Bi2O3 (Pccn), wavelength: 589 by HSE06 with independent particles -> absorption coefficient at 589 nm on HSE06's bands 0 per μm, electronic permittivity by independent particles on HSE06's bands 4.44, Abbe number on HSE06's bands 19.9